A vacant Na site in KNaTe in Pnma (in the growth that favours it most) was studied in r2SCAN+rVV10 with HSE06 band edges (remark: further charges may be stable), where its formation energy ΔEf with the Fermi level at the center of the bandgap equals 0.14 eV. Within r2SCAN with HSE06 band edges, Co on C's site in 4H-SiC in P63mc (site 2a at 0 0 0.19, in the growth that favours it most) is found to have a formation energy ΔEf with the Fermi level at the center of the bandgap of 4.92 eV. C incorporated on the Sb sublattice in Y3Cu3Sb4 in I-43d (in the growth that favours it most) was studied in r2SCAN with HSE06 band edges, where its formation energy ΔEf with the Fermi level at the center of the bandgap equals 4.48 eV. A vacant Si site in silver orthosilicate (Ag4SiO4) in P42/n (in equilibrium with the phases into which the crystal would decompose) was studied in r2SCAN with HSE06 band edges (remark: further charges may be stable), where its formation energy ΔEf with the Fermi level at the center of the bandgap equals 3.65 eV. Within r2SCAN with HSE06 band edges, Mg incorporated on the Nd sublattice in NaNdTiO4 in P4/nmm (in the growth that favours it most) (remark: further charges may be stable; The perfect crystal gains by a distortion that a defect or a carrier set off in another calculation, so it is probably unstable at 0 K, and these numbers are for the undistorted form) is found to have a formation energy ΔEf with the Fermi level at the center of the bandgap of 1.75 eV. Ga incorporated on the Si sublattice in hexagonal tungsten disilicide (in the growth that favours it most) was studied in r2SCAN with HSE06 band edges (remark: Its formation energy is below zero at every Fermi level, so either the crystal takes up this defect in bulk, or a competing phase that would limit it isn't listed), where its formation energy ΔEf with the Fermi level at the center of the bandgap equals -0.36 eV. A vacant H site in C8H14ClGaN6S2 in P-1 (site 2i at 0.22 0.23 0.76, in equilibrium with the phases into which the crystal would decompose) was studied in r2SCAN+rVV10 with HSE06 band edges, where its formation energy ΔEf with the Fermi level at the center of the bandgap equals 0.83 eV. A vacant S site in WMoSe2S2 in P-6m2 (in the growth that favours it most) was studied in r2SCAN+rVV10 with HSE06 band edges (remark: further charges may be stable), where its formation energy ΔEf with the Fermi level at the center of the bandgap equals 2.27 eV. O incorporated on the F sublattice in K2LiGaF6 in Fm-3m (in the growth that favours it most) was studied in r2SCAN with HSE06 band edges, where its formation energy ΔEf with the Fermi level at the center of the bandgap equals 1.79 eV. Hf vacancy in MgHfMoO6 in P42nm (in the growth that favours it most) was studied in r2SCAN with HSE06 band edges (remark: further charges may be stable), where its formation energy ΔEf with the Fermi level at the center of the bandgap equals 2.92 eV. An Au interstitial in monoclinic hafnium oxide (in the growth that favours it most) was studied in r2SCAN with HSE06 band edges (remark: further charges may be stable), where its formation energy ΔEf with the Fermi level at the center of the bandgap equals 5.87 eV. Within r2SCAN with HSE06 band edges, Y on Cu's site in YCuSe2 in C2/m (in the growth that favours it most) (remark: further charges may be stable) is found to have a formation energy ΔEf with the Fermi level at the center of the bandgap of 3.31 eV. Within r2SCAN with HSE06 band edges, Li on Sr's site in Sr2InTaO6 in C2/m (in the growth that favours it most) is found to have a formation energy ΔEf with the Fermi level at the center of the bandgap of 0.50 eV. Ge incorporated on the P sublattice in RuP3 in P-1 (site 2i at 0.33 0.08 0.32, in the growth that favours it most) was studied in r2SCAN with HSE06 band edges, where its formation energy ΔEf with the Fermi level at the center of the bandgap equals 0.57 eV. Br on Se's site in DyPSe3S in P-1 (site 2i at 0.43 0.26 0.38, in the growth that favours it most) was studied in r2SCAN+rVV10 with HSE06 band edges, where its formation energy ΔEf with the Fermi level at the center of the bandgap equals 1.11 eV. A Bi interstitial in LaBi3Se6 in P21/m (in the growth that favours it most) was studied in r2SCAN+rVV10 with HSE06 band edges (remark: further charges may be stable), where its formation energy ΔEf with the Fermi level at the center of the bandgap equals 0.92 eV. A Zn interstitial in ordered Mg0.75Zn0.25O in Cmmm (in the growth that favours it most) was studied in r2SCAN with HSE06 band edges (remark: further charges may be stable), where its formation energy ΔEf with the Fermi level at the center of the bandgap equals 4.48 eV. Li incorporated on the Sr sublattice in Sr6SeS5 in C2/m (site 8j at 0.25 0.33 0.75, in the growth that favours it most) was studied in r2SCAN+rVV10 with HSE06 band edges, where its formation energy ΔEf with the Fermi level at the center of the bandgap equals 0.58 eV. O vacancy in Mg2Ti3O8 in P63mc (site 6c at 0.16 0.84 0.27, in the growth that favours it most) was studied in r2SCAN with HSE06 band edges (remark: further charges may be stable), where its formation energy ΔEf with the Fermi level at the center of the bandgap equals -1.49 eV. Within r2SCAN with HSE06 band edges, a Li interstitial in Sr3O(CO4) in I4/mcm (in the growth that favours it most) (remark: further charges may be stable) is found to have a formation energy ΔEf with the Fermi level at the center of the bandgap of 2.37 eV. Within r2SCAN+rVV10 with HSE06 band edges, Te on the Cd site in ordered Mg0.25Cd0.75Te in Amm2 (site 2a at 0 0 0.5, in the growth that favours it most) is found to have a formation energy ΔEf with the Fermi level at the center of the bandgap of 1.63 eV. C on N's site in BaSi6N8 in Imm2 (site 4d at 0 0.32 0.14, in the growth that favours it most) was studied in r2SCAN with HSE06 band edges, where its formation energy ΔEf with the Fermi level at the center of the bandgap equals 1.32 eV. Within r2SCAN with HSE06 band edges, Zr on the Sr site in Sr6ZrO8 in Fm-3m (in the growth that favours it most) (remark: further charges may be stable) is found to have a formation energy ΔEf with the Fermi level at the center of the bandgap of -1.55 eV. N incorporated on the O sublattice in lead sesquioxide (Pb2O3) in R-3 (in equilibrium with the phases into which the crystal would decompose) was studied in r2SCAN+rVV10 with HSE06 band edges (remark: further charges may be stable), where its formation energy ΔEf with the Fermi level at the center of the bandgap equals 4.71 eV.